| formula | space group | method | result |
|---|---|---|---|
| N2S3O | Cc | r²SCAN+rVV10 | conventional cell volume (Z = 4) 434.2 Å³ |
| cesium rubidium oxide CsRb₃O₄ | #5 | r2SCAN | conventional cell volume 369.7 Å³; number of formula units Z 2 |
| ordered HfGe₀.₅Si₀.₅O₄ | #82 | AM05 | conventional cell volume (24 atoms) 239.1 Å³; volume per atom 9.963 Å³ |
| copper | - | MACE-MPA-0 (machine-learned potential) | conventional cell volume (4 atoms) 48.22 Å³; volume per atom 12.06 Å³ |
| LaRh2Ga3 | Cmcm | r2SCAN | conventional cell volume (24 atoms) 436.8 Å³ |
| Al1 K1 O6 Sc1 Ta1 | #99 | PBE | conventional cell volume 118.2 Å³; number of atoms in the cell 10 |
| MgTe | P42/mnm | SOGGA | conventional cell volume 277.0 Å³; number of atoms in the cell 8 |
| strontium silver gold silicide Sr₂AgAu₆Si | #12 | r2SCAN | conventional cell volume 465.0 Å³; number of formula units Z 2; volume per atom 23.25 Å³ |
| ordered Mg₀.₂₅Hg₀.₂₅Zn₀.₅Te | #38 | r2SCAN | conventional cell volume 503.6 Å³; number of atoms in the cell 16 |
| bismuth scandate | #161 | MACE-MPA-0 (machine-learned potential) | conventional cell volume (hexagonal axes) 427.5 Å³; number of atoms in the cell 30; volume per atom 14.25 Å³ |
| magnesium yttrium fluoride MgY₂F₈ | #12 | r2SCAN | conventional cell volume (22 atoms) 283.9 Å³; volume per atom 12.91 Å³ |
| Ba3 Br1 Ga1 S4 | #62 | r²SCAN+rVV10 | conventional cell volume (36 atoms) 1009 Å³ |
| ordered Mg₀.₁₂₅Cd₀.₂₅Zn₀.₆₂₅Te | #156 | r2SCAN | conventional cell volume (16 atoms) 493.4 Å³ |
| AcGe2 | I41/amd | r2SCAN | conventional cell volume (Z = 4) 314.3 Å³ |
| C2 Pb1 Si1 | #186 | PBE+D3(BJ) | conventional cell volume 113.5 Å³; number of atoms in the cell 8 |
| tantalum niobium phosphide TaNb₂P₃ | #10 | r2SCAN | conventional cell volume 195.9 Å³; number of formula units Z 2 |
| thallium tantalum molybdenum nitride TlTa₇Mo₂N₁₀ | #31 | r²SCAN+rVV10 | conventional cell volume 460.4 Å³; number of atoms in the cell 40; volume per atom 11.51 Å³ |
| 1T'-TaTe2 | C2/m | r²SCAN+D4 | conventional cell volume 487.1 Å³; number of formula units Z 6; volume per atom 27.06 Å³ |
| nickel ruthenium silicide Ni₃RuSi₈ | #221 | PBE | conventional cell volume (12 atoms) 165.7 Å³; volume per atom 13.81 Å³ |
| S1 Sb1 Zr2 | #160 | HSE12s+SOC | conventional cell volume (hexagonal axes, 12 atoms) 246.2 Å³; volume per atom 20.51 Å³ |
| As3 In6 P2 Sb1 | #156 | r2SCAN | conventional cell volume 277.5 Å³; number of formula units Z 1 |
| yttrium tungsten oxide Y₂W₂O₇ | #12 | r²SCAN+U | conventional cell volume (44 atoms) 547.4 Å³ |
| H1 I1 S1 Tl2 | #99 | PET-OMat-S (machine-learned potential) | conventional cell volume 159.6 Å³; number of formula units Z 1 |
| intermetallic Cr₄Ru | #87 | PBEsol | conventional cell volume 116.5 Å³; number of atoms in the cell 10 |